First-principles data

Formula & Symmetry & Functional & Unit-cell volume (6 atoms) [Å³] & Volume per atom [Å³] \\
\hline
potassium copper sulfide (KCuS) & P4/nmm & r²SCAN+rVV10 & 118.9 & 19.82 \\